{"compound": "K₂TeBr₄I₂", "space_group": "#12", "method": "PBEsol", "volume of the conventional unit cell [Å³]": 650.5, "number of formula units Z": 2}
{"compound": "LiTaIrGa", "space_group": "#216", "method": "r2SCAN+rVV10", "volume of the conventional unit cell [Å³]": 227.0, "number of formula units Z": 4}
{"compound": "indium niobate", "space_group": "#12", "method": "r2SCAN", "volume of the conventional unit cell [Å³]": 342.7, "number of formula units Z": 4}
{"compound": "Mo₂Ag₂CuAl₃", "space_group": "#99", "method": "r2SCAN", "volume of the conventional unit cell (Z = 1) [Å³]": 121.2, "volume per atom [Å³]": 15.15}
{"compound": "Mg₂Cd₂SeTe₃", "space_group": "#38", "method": "PBEsol", "volume of the conventional unit cell [Å³]": 512.6, "number of formula units Z": 2, "volume per atom [Å³]": 32.04}
{"compound": "Mg2Sn3O8", "space_group": "C2/m", "method": "HSE06", "volume of the conventional unit cell [Å³]": 322.7, "number of formula units Z": 2, "volume per atom [Å³]": 12.41}
{"compound": "CdBe3SeTe3", "space_group": "Pmm2", "method": "PBEsol", "volume of the conventional unit cell (Z = 1) [Å³]": 187.3, "volume per atom [Å³]": 23.42}
{"compound": "BaAg₂SnSe₄", "space_group": "#23", "method": "r2SCAN+rVV10", "volume of the conventional unit cell (Z = 2) [Å³]": 444.3, "volume per atom [Å³]": 27.77}
{"compound": "TiTaMo₂", "space_group": "#99", "method": "EAM (force field)", "volume of the conventional unit cell [Å³]": 66.09, "number of formula units Z": 1}
{"compound": "Nb₂MoCu", "space_group": "#123", "method": "r2SCAN", "volume of the conventional unit cell [Å³]": 63.48, "number of atoms in the cell": 4}
{"compound": "Zr₂Si₃Ge", "space_group": "#38", "method": "r2SCAN", "volume of the conventional unit cell [Å³]": 205.4, "number of formula units Z": 2}
{"compound": "CoFe₃", "space_group": "#123", "method": "MEAM (force field)", "volume of the conventional unit cell [Å³]": 46.55, "number of atoms in the cell": 4}
{"compound": "nickel", "space_group": "#225", "method": "PBE", "volume of the conventional unit cell (4 atoms) [Å³]": 43.47, "volume per atom [Å³]": 10.87}
{"compound": "SrAlSi", "space_group": "#63", "method": "PET-OMat-S (machine-learned potential)", "volume of the conventional unit cell [Å³]": 279.7, "number of atoms in the cell": 12, "volume per atom [Å³]": 23.31}
{"compound": "SrCu₃Mn₄O₁₂", "space_group": "#204", "method": "r2SCAN+U", "volume of the conventional unit cell [Å³]": 381.2, "number of formula units Z": 2, "volume per atom [Å³]": 9.530}
{"compound": "MoPd₁₂", "space_group": "#204", "method": "r2SCAN-L", "volume of the conventional unit cell (26 atoms) [Å³]": 411.3}